DFT-PBEsol run on GaScN2 in P-6m2 finished: unit cell volume = 48.56 Å³, number of formula units Z = 1
DFT-PBE run on Ag5HgSbO6 in P-31c finished: unit cell volume (26 atoms) = 391.9 Å³
DFT-PBEsol run on Rb2LiCoCl6 in P-3m1 finished: unit cell volume = 240.9 Å³, number of formula units Z = 1
HISS run on Pd4BiP in Cm finished: unit cell volume = 402.6 Å³, number of atoms in the cell = 24
HSEsol+SOC run on Y3ZnCd2In6 in C2/m finished: unit cell volume (Z = 2) = 544.4 Å³
DFT-r2SCAN run on Zr2CoPtCu2In2 in P-4m2 finished: unit cell volume = 133.8 Å³, number of formula units Z = 1
DFT-r2SCAN run on Pr12N7F2 in C2/m finished: unit cell volume (42 atoms) = 876.5 Å³
DFT-PBEsol run on ordered Ti0.5Zr0.5N in P-6m2 finished: unit cell volume (4 atoms) = 42.15 Å³
MACE-MPA-0 (machine-learned potential) run on Ba2BO3Br in P-3m1 finished: unit cell volume = 303.6 Å³, number of formula units Z = 2, volume per atom = 21.68 Å³
DFT-PBEsol run on HgAsP in C2 finished: unit cell volume = 257.0 Å³, number of formula units Z = 4, volume per atom = 21.42 Å³
MACE-MPA-0 (machine-learned potential) run on Ti3RuZn2 in P4/mmm finished: unit cell volume (Z = 1) = 91.19 Å³
DFT-HSE06 run on NaAgZnSiTe4 in I-4 finished: unit cell volume (Z = 2) = 505.9 Å³, volume per atom = 31.62 Å³
r2SCAN+rVV10 run on Li3Be2I7 in C2 finished: unit cell volume (Z = 2) = 771.1 Å³, volume per atom = 32.13 Å³
DFT-r2SCAN run on La7PdTa7MoO32 in P1 finished: unit cell volume (Z = 1) = 650.9 Å³
DFT-PBEsol run on In5N2Sb3 in R3m finished: unit cell volume (hexagonal axes) = 774.6 Å³, number of atoms in the cell = 30
r2SCAN+rVV10 run on PdTeS in P3m1 finished: unit cell volume = 61.14 Å³, number of formula units Z = 1